Computed values

Compound  Symmetry  Theory  Result
Nb3WIr4Si4  Pm  MACE-MPA-0 (machine-learned potential)  unit-cell volume (Z = 1) 176.6 Å³
α-molybdenum diboride  P6/mmm  r²SCAN  unit-cell volume 26.27 Å³; number of formula units Z 1
ZrMoN2  P-3m1  MACE-MPA-0 (machine-learned potential)  unit-cell volume (Z = 1) 45.61 Å³
Ag4TeSe3S2  Cm  PET-OMat-S (machine-learned potential)  unit-cell volume 426.2 Å³; number of atoms in the cell 20
Ga5AlAs6  P3m1  GGA-PBEsol  unit-cell volume (Z = 1) 272.8 Å³
MnFe3  P4/mmm  GGA-PBEsol  unit-cell volume 43.03 Å³; number of formula units Z 1; volume per atom 10.76 Å³
Rb2Ag2ThO4  C2/m  r²SCAN  unit-cell volume (18 atoms) 351.8 Å³
BaRhSn2Ge  I4mm  r²SCAN  unit-cell volume (Z = 2) 247.6 Å³
chalcopyrite-type zinc tin antimonide  -  B3LYP  unit-cell volume (16 atoms) 533.4 Å³
Mg3La2Ag  Pmm2  GGA-PBEsol  unit-cell volume 154.9 Å³; number of formula units Z 1
KCu2ScAl2Si2O12  P-1  r²SCAN+U  unit-cell volume 250.6 Å³; number of formula units Z 1
Cd4SeO3  P-43m  vdW-DF-cx  unit-cell volume 148.7 Å³; number of atoms in the cell 8; volume per atom 18.59 Å³
Li14Mn2Se9  P-3  r²SCAN  unit-cell volume (Z = 1) 491.2 Å³
europium difluoride (EuF2)  Fm-3m  r²SCAN+D3  unit-cell volume 193.9 Å³; number of formula units Z 4
NiCu2Ag  P4/mmm  GGA-PBEsol  unit-cell volume (4 atoms) 49.63 Å³
bcc Fe  Im-3m  r²SCAN  unit-cell volume 23.53 Å³; number of atoms in the cell 2
Al2In2NAs2Sb  Pmm2  PET-OMAD-S (machine-learned potential)  unit-cell volume (Z = 1) 180.4 Å³; volume per atom 22.55 Å³
HfTaCN  P4/mmm  PET-OMAD-S (machine-learned potential)  unit-cell volume 44.71 Å³; number of formula units Z 1
RePd8  I4/mmm  HSEsol  unit-cell volume 257.2 Å³; number of formula units Z 2
Ta3Mo4  R-3m  PET-MAD-S 1.6 (machine-learned potential)  unit-cell volume (hexagonal axes, 21 atoms) 349.5 Å³; volume per atom 16.64 Å³
MgZn3Se2Te2  Pmm2  GGA-PBEsol  unit-cell volume 209.3 Å³; number of formula units Z 1; volume per atom 26.17 Å³
rubidium hexafluoroarsenate (RbAsF6)  R-3  GGA-PBEsol  unit-cell volume (hexagonal axes) 370.7 Å³; number of atoms in the cell 24; volume per atom 15.44 Å³
Ga4SnSb2Se  I-42m  optB86b-vdW  unit-cell volume 454.4 Å³; number of atoms in the cell 16
LiPaAt6  C2  r²SCAN+rVV10  unit-cell volume (Z = 2) 690.6 Å³; volume per atom 43.16 Å³
InAlTe3  C2/m  LDA  unit-cell volume (Z = 4) 619.8 Å³
Sn5Si3  P-43m  GGA-PBEsol  unit-cell volume 230.5 Å³; number of atoms in the cell 8
Fr2BeH4  Pnma  r²SCAN  unit-cell volume 578.2 Å³; number of formula units Z 4
aluminum monoxycarbide (Al2CO)  I-42d  GGA-PBEsol  unit-cell volume 179.6 Å³; number of formula units Z 4; volume per atom 11.22 Å³
aluminium vanadate (AlVO4)  Cmcm  r²SCAN  unit-cell volume 258.4 Å³; number of formula units Z 4; volume per atom 10.77 Å³
BeMoSiO6  P1  r²SCAN  unit-cell volume (9 atoms) 114.0 Å³; volume per atom 12.67 Å³
TiTcSi4  P4/mmm  r²SCAN  unit-cell volume (Z = 1) 79.44 Å³
CaAl2ZrO6  P4/mmm  GGA-PBEsol  unit-cell volume (Z = 1) 97.36 Å³